crystal	symmetry	theory	V_zz at the Zr nucleus [×10²¹ V/m²]	Zr quadrupolar asymmetry parameter η_Q	modulus of the zirconium nuclear quadrupole coupling e²Qq/h [MHz]	highest nuclear quadrupole resonance frequency of zirconium [MHz]	V_zz at the Ni nucleus [×10²¹ V/m²]	Ni quadrupolar asymmetry parameter η_Q
As4Hf2NiPd3Zr	Pm	r²SCAN	-3.18	0.39	13.5	3.94	4.04	0.30